Calculated properties

Compound & Space group & Method & Result \\
\hline
ZrTi6Pb4 & R-3m & r2SCAN & mean Bader charge (Zr) 1.32 e; mean Bader charge (Ti) 0.81 e; mean Bader charge (Pb) -1.54 e \\
Ag3SnTe4 & I-42m & r2SCAN+rVV10 & mean Bader charge (Ag) 0.13 e; mean Bader charge (Sn) 0.79 e; mean Bader charge (Te) -0.29 e \\
Ba3O9Ta2Ti & P-1, #2 & r2SCAN+U & mean Bader charge (Ba) 1.58 e; mean Bader charge (Ti) 1.82 e; mean Bader charge (Ta) 2.88 e; mean Bader charge (O) -1.37 e \\
Br6Se4Th & P-1, #2 & r2SCAN+rVV10 & mean Bader charge (Th) 2.45 e; mean Bader charge (Se) 0.28 e; mean Bader charge (Br) -0.59 e \\
CsReF8 & P4/nmm & r2SCAN & mean Bader charge (Cs) 0.97 e; mean Bader charge (Re) 3.54 e; mean Bader charge (F) -0.56 e \\
N4PtTi6 & Cmcm, #63 & r2SCAN & mean Bader charge (Pt) -2.17 e; mean Bader charge (Ti) 1.60 e; mean Bader charge (N) -1.86 e \\
V6Ru5Rh & C2/m & r2SCAN & mean Bader charge (V) 1.09 e; mean Bader charge (Ru) -1.09 e; mean Bader charge (Rh) -1.09 e \\
RuV & Pmma, #51 & r2SCAN & mean Bader charge (V) 1.09 e; mean Bader charge (Ru) -1.09 e \\
Ag4As2Sr & R-3m, #166 & r2SCAN & mean Bader charge (Sr) 1.44 e; mean Bader charge (Ag) 0.05 e; mean Bader charge (As) -0.82 e \\
Ba2O6PaTl & C2/m, #12 & r2SCAN & mean Bader charge (Tl) 1.61 e; mean Bader charge (Ba) 1.60 e; mean Bader charge (Pa) 2.87 e; mean Bader charge (O) -1.28 e \\
AgMgPtSr & R3m, #160 & r2SCAN & mean Bader charge (Sr) 1.39 e; mean Bader charge (Mg) 1.49 e; mean Bader charge (Pt) -2.00 e; mean Bader charge (Ag) -0.87 e \\
Ga4TbTi2 & I4/mmm, #139 & r2SCAN & mean Bader charge (Tb) 1.44 e; mean Bader charge (Ti) 1.03 e; mean Bader charge (Ga) -0.88 e \\
GaNi6Y2 & C2/m, #12 & r2SCAN & mean Bader charge (Y) 1.62 e; mean Bader charge (Ni) -0.52 e; mean Bader charge (Ga) -0.14 e \\
Ag3Cu3P2S8 & P1 & r2SCAN & mean Bader charge (Ag) 0.46 e; mean Bader charge (Cu) 0.57 e; mean Bader charge (P) 1.35 e; mean Bader charge (S) -0.72 e \\
Pa2PuRb2Te6 & C2/m, #12 & r2SCAN+rVV10 & mean Bader charge (Rb) 0.80 e; mean Bader charge (Pa) 1.89 e; mean Bader charge (Pu) 1.50 e; mean Bader charge (Te) -1.15 e \\
MgRh4Si6 & I-42m, #121 & r2SCAN & mean Bader charge (Mg) 1.64 e; mean Bader charge (Rh) -1.38 e; mean Bader charge (Si) 0.65 e \\